{"formula": "MoP2", "sg": "P-6m2", "xc": "PBEsol, quasi-harmonic to first order, at constant pressure, with the electrons' part, if any", "heat capacity at constant pressure at 300 K by PBEsol [J/(mol K)]": 61.8}